First-principles data

Q: What does r²SCAN give for hexagonal Sr-Pd-In-Sn compound Sr3PdIn3Sn2 in P-62m?
A: The reflectivity for light of wavelength 450 nm is 50 %, the reflectivity for light of wavelength 550 nm is 55 %, the reflectivity for light of wavelength 633 nm is 61 % and the reflectivity for light of wavelength 650 nm is 62 %.

Task: estimate the r²SCAN result for tetragonal Sc-Ti-Rh-Al compound ScTiRh4Al2 in P4/mmm.
Answer: reflectivity for light of wavelength 450 nm 42 %, reflectivity for light of wavelength 550 nm 45 %, reflectivity for light of wavelength 633 nm 53 % and reflectivity for light of wavelength 650 nm 53 %

Q: What does r²SCAN give for Sc2RuIrGa4 in Amm2?
A: The reflectivity for light of wavelength 450 nm is 47 %, the reflectivity for light of wavelength 550 nm is 51 %, the reflectivity for light of wavelength 633 nm is 55 % and the reflectivity for light of wavelength 650 nm is 56 %.

Task: estimate the r²SCAN result for orthorhombic Sr-La-Pt-Au compound SrLaPtAu in Amm2.
Answer: reflectivity for light of wavelength 450 nm 45 %, reflectivity for light of wavelength 550 nm 38 %, reflectivity for light of wavelength 633 nm 34 % and reflectivity for light of wavelength 650 nm 36 %

Q: What does r²SCAN give for tetragonal Pd-Pt compound Pd4Pt in I4/m?
A: The reflectivity for light of wavelength 450 nm is 69 %, the reflectivity for light of wavelength 550 nm is 72 %, the reflectivity for light of wavelength 633 nm is 75 % and the reflectivity for light of wavelength 650 nm is 76 %.

Task: estimate the r²SCAN result for SmRhGe in Pnma.
Answer: reflectivity for light of wavelength 450 nm 44 %, reflectivity for light of wavelength 550 nm 46 %, reflectivity for light of wavelength 633 nm 45 % and reflectivity for light of wavelength 650 nm 44 %

Q: What does r²SCAN give for La2YScP4 in P2/m?
A: The reflectivity for light of wavelength 450 nm is 36 %, the reflectivity for light of wavelength 550 nm is 34 %, the reflectivity for light of wavelength 633 nm is 35 % and the reflectivity for light of wavelength 650 nm is 36 %.

Task: estimate the r²SCAN result for tetragonal Y-Pt-In compound YPt2In7 in I4/mmm.
Answer: reflectivity for light of wavelength 450 nm 57 %, reflectivity for light of wavelength 550 nm 63 %, reflectivity for light of wavelength 633 nm 61 % and reflectivity for light of wavelength 650 nm 61 %

Task: estimate the r²SCAN result for tetragonal Mg-Ag-Ga compound Mg3Ag7Ga2 in I4/mmm.
Answer: reflectivity for light of wavelength 450 nm 64 %, reflectivity for light of wavelength 550 nm 62 %, reflectivity for light of wavelength 633 nm 64 % and reflectivity for light of wavelength 650 nm 66 %

Q: What does r²SCAN give for orthorhombic titanium tin carbide Ti3SnC in Cmcm?
A: The reflectivity for light of wavelength 450 nm is 47 %, the reflectivity for light of wavelength 550 nm is 47 %, the reflectivity for light of wavelength 633 nm is 44 % and the reflectivity for light of wavelength 650 nm is 45 %.

Task: estimate the r²SCAN result for V2CrB2 in P4/mbm.
Answer: reflectivity for light of wavelength 450 nm 54 %, reflectivity for light of wavelength 550 nm 53 %, reflectivity for light of wavelength 633 nm 55 % and reflectivity for light of wavelength 650 nm 55 %

Q: What does r²SCAN give for tetragonal Nd-Ga compound NdGa6 in P4/nbm?
A: The reflectivity for light of wavelength 450 nm is 63 %, the reflectivity for light of wavelength 550 nm is 62 %, the reflectivity for light of wavelength 633 nm is 64 % and the reflectivity for light of wavelength 650 nm is 64 %.